formula & symmetry & system & method & remark & result \\
\hline
Hf2TaNbC4 & P2/m & - & r2SCAN & - & wavelength at the reflectance minimum 580 nm; reflectance at the dip 26 % \\
amorphous Ge$_{48}$Se$_{23}$Te$_{21}$S$_8$ & - & - & r2SCAN & a learned potential made the glass & ε$_s$ 23.280 \\
tausonite (O$_3$SrTi) & - & (110) surface plane & r2SCAN & may be polar & surface energy per unit area 3.70 J/m2 \\
TaNb2Te6 & C2/m & - & r²SCAN+rVV10 & - & number of 5p electrons per tellurium atom in filled states 4.2; DOS-weighted average of E − E$_F$ over occupied Te 5p states -3.12 eV \\